Computed values

- AgAlGeTe4 (space group I-4): r2SCAN+rVV10 root-mean-square displacement of tellurium along the c axis at 298 K 0.119 Å, rms displacement of Te perpendicular to c at 298 K 0.121 Å
- ZnSO4·H2O (space group C2/c): r2SCAN meta-GGA elastic modulus c11 148 GPa, elastic modulus c12 71.5 GPa, elastic modulus c13 36.6 GPa, elastic modulus c22 89.1 GPa, elastic modulus c23 33.1 GPa, elastic modulus c33 85.5 GPa
- Na2ZrSe3 (space group C2/m), holes: HSE06 + SOC maximum S²σ/τ at 300 K 5.0 ×10¹⁰ W/(m K² s), maximum S²σ/τ at 600 K 16 ×10¹⁰ W/(m K² s), maximum S²σ/τ at 900 K 29 ×10¹⁰ W/(m K² s)
- CrV3P4 (space group Pm): r2SCAN meta-GGA electronic density of states near the Fermi level (within about 0.2 eV) 0.515 states/eV per atom
- NbIr2 (space group I4/mmm): BLYP lowest Γ-point phonon frequency excluding acoustic modes (imaginary reported as negative) 30.44 cm⁻¹
- chalcopyrite BeGeAs2: r2SCAN meta-GGA rigidity modulus 58 GPa, modulus of elasticity 140 GPa
- CdSnSiO5 (space group C2/c), neutral v_Si defect, cell size N_atoms = 48: TASK net magnetic moment of the simulation cell (spin only) 2 μB, largest on-site spin moment 0.425 μB
- CdGa2I6 (space group R3): r2SCAN+rVV10 effective mass of electrons 0.49 mₑ
- YPtZnAl2 (space group I4mm): r2SCAN meta-GGA formation energy from the elements -0.84 eV atom⁻¹
- NbCoIrGa (space group I-4m2): r2SCAN meta-GGA Ga 4s electron count per atom (filled states) 1.1, centre of gravity of the occupied Ga 4s states with respect to the Fermi energy -8.16 eV, Ga 4p electron count per atom (filled states) 2.4, centre of gravity of the occupied Ga 4p states with respect to the Fermi energy -4.27 eV
- KMo2SbO8 (space group P-1): r2SCAN shifted to the HSE06 gap refractive index n (λ → ∞) 2.10, high-frequency dielectric constant 4.40, index of refraction at 589 nm 2.18, double refraction at long wavelengths 0.198, birefringence at 589 nm 0.247, Vd 17
- (10-11)-oriented Sc9Mg3O2 surface (space group P-3m1), terminated by Sc6O2 over Sc3Mg3 and, on the other side, terminated by Sc3Mg3 over Sc6O2: r2SCAN meta-GGA surface energy averaged over both terminations 1.17 J m-2, azimuthally averaged mean surface stress (tensile > 0) 0.9 N/m
- CaCuZnGa2 (space group I-4m2): r2SCAN meta-GGA electric field gradient Vzz at Ca 0.55 ×10²¹ V/m², ηQ(Ca) 0.00, Ca NQCC (absolute value) 0.540 MHz, highest ν_NQR(Ca) 0.116 MHz, electric field gradient Vzz at Cu -0.14 ×10²¹ V/m², ηQ(Cu) 0.00
- RbAuICl (space group Cm), in the unit cell of KAuICl: GW (G0W0 from HSE06) calculated Eg^dir 6.460 eV
- CaMg3GeN4 (space group I41/a): r2SCAN shifted to the HSE06 gap RI at 589 nm (polarization ⊥ c) 2.26, nc(589 nm) 2.19
- Ba3Pd3In8 (space group Immm): r2SCAN meta-GGA worst-axis ρ0λ 52.0 ×10⁻¹⁶ Ω m²